DFT results

## Cu<sub>2</sub>Pd<sub>3</sub>Rh (P4/mmm, #123)
r2SCAN results
net magnetic moment μ: 0.3 μB per atom

## Ba2MnF7 (C2/c)
r2SCAN+U results
remark: the magnetic order is undecided
net magnetic moment μ: 0.4 μB per atom

## PuCsSeS (R3m, #160)
r2SCAN+rVV10 results
net magnetic moment μ: 1.2 μB per atom

## NiPt<sub>2</sub>Co<sub>3</sub>Mo<sub>2</sub> (I-4m2, #119)
HSE06 results
net magnetic moment μ: 0.6 μB per atom